Computed values

At the GFN1-xTB (tight binding) level, diamond cubic Si shows a volume of the unit cell of 175.9 Å³ and a number of atoms in the cell of 8. At the DFT-r2SCAN level, Ni5Al3 intermetallic in Cmmm shows a volume of the conventional unit cell (Z = 2) of 181.4 Å³. At the r2SCAN+D3(BJ) level, Hf3S2SeTe3 in R3 shows a unit cell volume (hexagonal axes) of 731.3 Å³ and a number of formula units Z of 3. At the DFT-r2SCAN level, PtGe2 in Pnnm shows a volume of the unit cell of 106.3 Å³ and a number of atoms in the cell of 6. According to AM05, NiPt2Ag3Bi6 intermetallic in R-3 has a unit cell volume (hexagonal axes, Z = 3) of 837.4 Å³ and a volume per atom of 23.26 Å³. At the PET-MAD-S 1.6 (machine-learned potential) level, Fr2AsCl5 in I4mm shows a cell volume of 554.2 Å³ and a number of formula units Z of 2. At the DFT-r2SCAN level, rock-salt ScP in Fm-3m shows a conventional cell volume (8 atoms) of 150.4 Å³. At the r2SCAN+SOC level, HfPo in P63/mmc shows a conventional cell volume of 101.4 Å³ and a number of formula units Z of 2. According to DFT-PBEsol, Nb3WAl2C2 in P3m1 has a cell volume (8 atoms) of 111.9 Å³. At the DFT-HSE06 level, scheelite-type SrMoO4 in I41/a shows a unit cell volume of 355.3 Å³ and a number of formula units Z of 4. At the DFT-PBEsol level, the cesium hafnium oxide Cs2HfO3 in P2_1/c shows a volume of the unit cell of 1803 Å³, a number of atoms in the cell of 72 and a volume per atom of 25.04 Å³. At the r2SCAN+rVV10 level, Sr2LaY2Se4I2 in P-3m1 shows a cell volume V (Z = 1) of 333.0 Å³. According to DFT-PBEsol, the titanium bismuth antimonide Ti2BiSb in P2_1 has a unit cell volume (8 atoms) of 160.0 Å³ and a volume per atom of 20.00 Å³. At the GFN1-xTB (tight binding) level, Ti7C3N4 in I4mm shows a unit cell volume (Z = 2) of 265.8 Å³. At the r2SCAN+rVV10 level, RbGdCuS3 in Cmcm shows a volume of the unit cell of 593.5 Å³ and a number of atoms in the cell of 24. At the DFT-PBE level, Cs2Pt in P63/mmc shows a conventional cell volume of 243.8 Å³, a number of formula units Z of 2 and a volume per atom of 40.64 Å³. According to MACE-MPA-0 (machine-learned potential), ScPtAgZn in F-43m has a volume of the unit cell of 272.6 Å³, a number of atoms in the cell of 16 and a volume per atom of 17.04 Å³. At the r2SCAN+rVV10 level, Sr2BN2I in P-6m2 shows a unit-cell volume (Z = 1) of 138.4 Å³. According to DFT-PBEsol, B2AsSb in R3m has a conventional cell volume (hexagonal axes, 12 atoms) of 189.5 Å³. At the DFT-HSE06 level, SrZnO2 in P3121 shows a unit cell volume (12 atoms) of 183.0 Å³ and a volume per atom of 15.25 Å³. According to DFT-r2SCAN, C15 HoIr2 has a unit cell volume of 423.1 Å³, a number of atoms in the cell of 24 and a volume per atom of 17.63 Å³. At the PET-MAD-S 1.6 (machine-learned potential) level, La2AuGe3Si3 in Amm2 shows a unit cell volume of 393.1 Å³ and a number of formula units Z of 2. At the PET-OMAD-S (machine-learned potential) level, rock-salt LuS in Fm-3m shows a unit cell volume (Z = 4) of 150.1 Å³. According to DFT-r2SCAN, LiBe4V3N8 in P-4 has a volume of the unit cell of 146.2 Å³ and a number of formula units Z of 1.